r2SCAN meta-GGA run on ScPt in Pnma finished: minimum scandium–platinum bond distance d_min = 2.69 Å
r2SCAN meta-GGA run on Cu1 Mg1 Rh1 Sr1 in R3m, no. 160 finished: minimum magnesium–rhodium bond distance d_min = 2.59 Å, minimum magnesium–copper bond distance d_min = 2.60 Å, minimum strontium–copper bond distance d_min = 2.97 Å
r2SCAN+rVV10 run on K3Pm2BiSe6 in C2/m finished: minimum promethium–selenium bond distance d_min = 2.95 Å, minimum bismuth–selenium bond distance d_min = 2.96 Å, minimum potassium–selenium bond distance d_min = 3.28 Å
r2SCAN+rVV10 run on La2 S2 Se1 in Cmc2₁, no. 36 finished: minimum lanthanum–sulfur bond distance d_min = 2.90 Å, minimum lanthanum–selenium bond distance d_min = 3.01 Å